First-principles data

NiAs-type magnesium polonide in P63/mmc; r²SCAN; magnetic moment per formula unit: 0.00 μB
KNi2S2 in P-3m1; r²SCAN (remark: the magnetic order is undecided); total spin moment per formula unit: 0.28 μB
InAsTe3 in P21/m; optB86b-vdW; magnetic moment: 0.00 μB per formula unit
PtIn in P213; GGA-PBE; total magnetic moment: 0.00 μB per formula unit
Li7Cr2O6F3 in C2/m; r²SCAN; net moment per formula unit: 0.00 μB
SrCaNi4F12 in C2/m; HLE16 (remark: another spin order may be lower); magnetic moment per formula unit: 8.00 μB
Ca3Ni8Pd in R-3m; r²SCAN (remark: the magnetic order is undecided); magnetic moment: 3.18 μB per formula unit
MnAu2 in I4/mmm; GGA-PBEsol; net magnetic moment: 4.0 μB/formula unit
Mn2SSe in P3m1; GGA-PBE (remark: not the ground state); total spin moment per formula unit: 9.88 μB
LuO(SeH) in P4/nmm; r2SCAN+rVV10; net magnetic moment: 0.00 μB/formula unit
Ca2RuAu3O6 in C2/m; r²SCAN (remark: another spin order may be lower); magnetic moment: 2.96 μB per formula unit
Sc4Sb3S in Cmmm; GGA-PBEsol; net moment: 0.00 μB/formula unit
FePd3Cu in Cmcm; HSE; total magnetic moment: 4.40 μB/formula unit
GdSeI in Pmmn; r2SCAN+rVV10; total spin moment: 0.00 μB/formula unit
V5Si3 in I4/mcm; GGA-PBE; net moment per formula unit: 0.00 μB
Li2SnSe3 in Cc; r²SCAN; magnetic moment: 0.00 μB per formula unit
LaMg4Ag2 in P42/mnm; r²SCAN; total spin moment: 0.00 μB per formula unit
LuCo3 in R-3m; r2SCAN+D3; magnetic moment: 4.19 μB per formula unit
MgMn2(PO4)2 in P21/c; r2SCAN+U; magnetic moment: 0.00 μB/formula unit
ScNbSb in I4/mmm; r2SCAN+rVV10; net magnetic moment per formula unit: 0.00 μB
Sc2InO2 in I4/mmm; r²SCAN; magnetic moment per formula unit: 0.00 μB
Cu3SiSe3 in R-3; r2SCANh; net magnetic moment: 0.00 μB/formula unit
HfSi2N4 in R-3; r2SCAN+rVV10; magnetic moment: 0.00 μB/formula unit
Li7VO6 in R3; r²SCAN; total spin moment: 0.00 μB per formula unit
Li5NbO5 in C2/m; r²SCAN; net magnetic moment per formula unit: 0.00 μB
Ga3S7 in Cm; r2SCAN+rVV10; magnetic moment: 0.00 μB/formula unit
HfTi4N6 in Cmcm; r²SCAN; magnetic moment: 0.00 μB per formula unit
HgHfF6 in R-3; r2SCAN0; magnetic moment: 0.00 μB/formula unit
mercury(II) iodide nitrate in Pnma; r2SCAN+D4; total spin moment: 0.00 μB/formula unit
Y4MgCo in F-43m; r²SCAN; magnetic moment: 0.00 μB per formula unit
Li3Mn2Fe3O8 in P-42m; r²SCAN; magnetic moment: 3.46 μB per formula unit
ScTiV2Ge2 in P4mm; r²SCAN; magnetic moment: 0.00 μB per formula unit